Simulation summary

monoclinic Zr2IrNiGe4 [Pm] was studied in MACE-MPA-0 (machine-learned potential), where its unit cell volume (Z = 1) equals 141.4 Å³ and its volume per atom equals 17.67 Å³.